[r2SCAN+D3(BJ)] monoclinic WSeTe (space group Pm): mean distance from the W site to its 6 nearest neighbours = 2.626 Å